We ran DFT (r2SCAN) on Sr3Rh2Cu in R-3c and found that its interband ε2 (0.5 eV) is 26, its interband ε2 (0.75 eV) is 16, its interband ε2 (1 eV) is 13, its interband ε2 (1.25 eV) is 12, its interband ε2 (1.5 eV) is 12 and its interband ε2 (2 eV) is 11. We ran DFT (r2SCAN) on Sc5Pd4In in P4/mmm and found that its interband ε2 (3 eV) is 6.5 and its interband ε2 (5 eV) is 14. We ran DFT (r2SCAN) on Nb2RuAu in I4/mmm and found that its interband ε2 (0.5 eV) is 51, its interband ε2 (0.75 eV) is 33, its interband ε2 (1 eV) is 27, its interband ε2 (1.25 eV) is 31, its interband ε2 (1.5 eV) is 37 and its interband ε2 (2 eV) is 34. When MgZr5Rh6 in Immm is calculated with DFT (r2SCAN), the interband ε2 (0.5 eV) is 89, the interband ε2 (0.75 eV) is 41, the interband ε2 (1 eV) is 23, the interband ε2 (1.25 eV) is 20, the interband ε2 (1.5 eV) is 17 and the interband ε2 (2 eV) is 11. We ran DFT (r2SCAN) on Hf3Zr7 in Immm and found that its interband ε2 (0.5 eV) is 85, its interband ε2 (0.75 eV) is 56, its interband ε2 (1 eV) is 34, its interband ε2 (1.25 eV) is 33, its interband ε2 (1.5 eV) is 27 and its interband ε2 (2 eV) is 23. When YInGe in Cmcm is calculated with DFT (r2SCAN), the interband ε2 (0.5 eV) is 41, the interband ε2 (0.75 eV) is 40, the interband ε2 (1 eV) is 32, the interband ε2 (1.25 eV) is 30, the interband ε2 (1.5 eV) is 33 and the interband ε2 (2 eV) is 27. When ThRhSiH in P4/nmm is calculated with DFT (r2SCAN), the interband ε2 (0.5 eV) is 32, the interband ε2 (0.75 eV) is 23, the interband ε2 (1 eV) is 21, the interband ε2 (1.25 eV) is 18, the interband ε2 (1.5 eV) is 18 and the interband ε2 (2 eV) is 18. When Mg7Zn2In2 in C2/m is calculated with DFT (r2SCAN), the interband ε2 (0.5 eV) is 188, the interband ε2 (0.75 eV) is 112, the interband ε2 (1 eV) is 82, the interband ε2 (1.25 eV) is 52, the interband ε2 (1.5 eV) is 37 and the interband ε2 (2 eV) is 18. We ran DFT (r2SCAN) on V4GeC2 in R-3m and found that its interband ε2 (3 eV) is 16 and its interband ε2 (5 eV) is 12. We ran DFT (r2SCAN) on ScTa2Ru5B2 in Cmmm and found that its interband ε2 (0.5 eV) is 18, its interband ε2 (0.75 eV) is 9.4, its interband ε2 (1 eV) is 12, its interband ε2 (1.25 eV) is 15, its interband ε2 (1.5 eV) is 19 and its interband ε2 (2 eV) is 27. When MoSb in P4/nmm is calculated with r2SCAN+rVV10, the interband ε2 (0.5 eV) is 1.6, the interband ε2 (0.75 eV) is 6.0, the interband ε2 (1 eV) is 13, the interband ε2 (1.25 eV) is 20, the interband ε2 (1.5 eV) is 29 and the interband ε2 (2 eV) is 33. We ran DFT (r2SCAN) on TaRu2Pd in P4/mmm and found that its interband ε2 (3 eV) is 27 and its interband ε2 (5 eV) is 10.